amorphous Sn58In19Si13Ga10 oxide
functional: r²SCAN with HSE06's shift
remark: a learned potential made the glass
refractive index at 633 nm: 1.979

indium gallium tin oxide glass (In0.52Ga0.36Sn0.12O1.56)
functional: r²SCAN with HSE06's shift
remark: a learned potential made the glass
refractive index at 633 nm: 2.039

amorphous Si65H22N7C6 at 2.010 g/cm³
functional: r²SCAN with HSE06's shift
remark: a learned potential made the glass; this method failed a lab check: refractive index
refractive index at 633 nm: 3.533

InSiZnOx glass (In:Si:Zn = 72:19:9)
functional: r²SCAN with HSE06's shift
remark: a learned potential made the glass
refractive index at 633 nm: 1.958